Computed values

monoclinic Ni$_{5}$SbTe$_{7}$ (C2/m, No. 12), no spin by r2SCAN+rVV10 -> volume 21.2 Å³/atom